Q: What does HSE06 give for a neutral missing hydrogen atom (V(H)) in Cs3H2F (P-3m1, No. 164) (24-atom cell)?
A: The calculated widest gap in the density of states around E_F is 2.644 eV, the calculated energy separation between the highest filled and lowest empty states is 0.965 eV, the total spin magnetic moment of the cell is 1 μ_B and the maximum spin magnetic moment on a single atom is 0.018 μ_B.

Q: What does HSE06 give for Cs2AsBr5 (I4mm, No. 107)?
A: The calculated widest gap in the density of states around E_F is 3.541 eV and the calculated energy separation between the highest filled and lowest empty states is 3.541 eV.